LaSc(BO$_3$)$_2$ (R$\bar{3}$c)
functional: DFT (r2SCAN)
unit cell volume (hexagonal axes, 60 atoms): 708.6 Å³

LaGd$_2$Ni$_9$ (R$\bar{3}$m)
functional: DFT (r2SCAN)
unit cell volume (hexagonal axes): 523.4 Å³
number of atoms in the cell: 36